At the r2SCAN level, CuMnTe2 (I-42d, no. 122) shows a unit-cell volume of 443.5 Å³, a number of formula units Z of 4 and a volume per atom of 27.72 Å³.
At the r2SCAN level, HfNbSi2 (R-3m, no. 166) shows a cell volume V (hexagonal axes) of 215.0 Å³, a number of atoms in the cell of 12 and a volume per atom of 17.91 Å³.
At the PBE level, RhPtRuAl3 (P4mm, no. 99) shows a unit cell volume (Z = 1) of 83.17 Å³ and a volume per atom of 13.86 Å³.
At the LDA level, VCr4Ge3 (I4/mcm, no. 140) shows a cell volume V (Z = 4) of 388.8 Å³.
According to r2SCAN+rVV10, LaNiSn2Ge (I4mm) has a volume of the conventional unit cell (Z = 2) of 218.8 Å³.
At the PBE+U level, Ba4NiRe2O12 (R3m) shows a conventional cell volume (hexagonal axes, Z = 3) of 833.9 Å³.
According to PBE+U, Mn3SbO4F3 (R3, no. 146) has a cell volume (hexagonal axes, 33 atoms) of 741.5 Å³ and a volume per atom of 22.47 Å³.
At the r2SCAN level, Li4Si2H (Cmmm, no. 65) shows a unit cell volume (Z = 2) of 181.4 Å³.
According to MACE-MPA-0 (machine-learned potential), Sr3Li2Zn2Sb4 (P-3m1) has a unit-cell volume of 307.5 Å³ and a number of atoms in the cell of 11.
According to HSE06, RbKZnGe (Amm2, no. 38) has a unit-cell volume (16 atoms) of 542.9 Å³ and a volume per atom of 33.93 Å³.
At the PBEsol level, K5InO2S (P4/mmm) shows a conventional cell volume of 255.5 Å³, a number of atoms in the cell of 9 and a volume per atom of 28.39 Å³.
According to PET-OMAD-S (machine-learned potential), RbTi2CP (P4mm, no. 99) has a unit cell volume of 113.2 Å³ and a number of formula units Z of 1.
At the HSE06 level, CaAgSb (Pnma, no. 62) shows a cell volume of 301.9 Å³ and a number of formula units Z of 4.
According to AM05, YZn2Ge (P4/mmm) has a conventional cell volume (Z = 1) of 72.22 Å³ and a volume per atom of 18.05 Å³.
At the LDA level, AgGaSSe (C2/m) shows a conventional cell volume (Z = 4) of 344.5 Å³ and a volume per atom of 21.53 Å³.
According to r2SCAN+rVV10, PbHoInBr6 (P-31c, no. 163) has a unit cell volume (18 atoms) of 654.1 Å³.